First-principles data

Formula & Space group & Functional & Cell volume (Z = 1) [Å³] & Volume per atom [Å³] \\
\hline
ZrRu6Si4 & P-6m2 & AM05 & 153.1 & 13.91 \\